monoclinic TiTaMo (space group C2/m) by r²SCAN → Ti-site V_zz 1.22 ×10²¹ V/m², η_Q(Ti) 0.04, Ti quadrupolar coupling magnitude 7.28 MHz, highest Ti NQR frequency 1.56 MHz, Ta-site V_zz -1.55 ×10²¹ V/m², η_Q(Ta) 0.37
cubic YNi2 (space group Fd-3m), (311) surface plane, top layer half a plane of Ni, then Y by r²SCAN → vacuum work function 3.44 eV